Simulation summary

monoclinic Ag2Cu3F8 (C2/m) by r2SCAN → cell volume (Z = 2) 356.1 Å³, volume per atom 13.70 Å³
monoclinic LiFe2InGa2O8 (P2/m) by r²SCAN+U → cell volume (Z = 1) 159.7 Å³, volume per atom 11.41 Å³
hexagonal ZnHf4N3 (P63/mmc) by r2SCAN → cell volume (16 atoms) 216.3 Å³
CsYZnSe3 (Cmcm) by r2SCAN → cell volume (Z = 4) 733.0 Å³, volume per atom 30.54 Å³
wurtzite CdSe by Stillinger-Weber (force field) → cell volume 110.7 Å³, number of formula units Z 2, volume per atom 27.68 Å³
BaSnPCl (R3m) by PBEsol → cell volume (hexagonal axes, Z = 3) 370.5 Å³, volume per atom 30.87 Å³
tetragonal Sc2Bi (P4/nmm) by r²SCAN+rVV10 → cell volume (6 atoms) 145.6 Å³
monoclinic Y4Ni2Ru (C2/m) by r2SCAN → cell volume (14 atoms) 313.2 Å³
hexagonal ReIn (P6/mmm) by SCAN+rVV10 → cell volume (6 atoms) 119.1 Å³, volume per atom 19.85 Å³
rhombohedral SrBi2NbO6 (R3) by SevenNet-0 (machine-learned potential) (remark: doubtful: it relaxed to a cell whose proportions differ from the given one's by over 8%) → cell volume (hexagonal axes, 30 atoms) 479.8 Å³
tetragonal SrMg2GaGe (I4mm) by r2SCAN → cell volume (Z = 2) 235.4 Å³
Sr2AgAuCo2Si4 (C222) by PBEsol → cell volume (20 atoms) 351.4 Å³
tetragonal Pt4Au (I4/m) by PBEsol → cell volume (10 atoms) 154.0 Å³
cubic V (Im-3m) by PET-OMat-S (machine-learned potential) → cell volume 26.87 Å³, number of atoms in the cell 2
monoclinic NbSn2S6 (C2/m) by r²SCAN+D3(BJ) → cell volume 400.6 Å³, number of atoms in the cell 18
Tl3VS4 (I-43m) by vdW-DF-cx → cell volume (Z = 2) 415.5 Å³, volume per atom 25.97 Å³